Computed values

beryllium telluride (BeTe) (R-3m, #166)
functional: r2SCAN+D3(BJ)
cell volume (hexagonal axes): 281.0 Å³
number of atoms in the cell: 12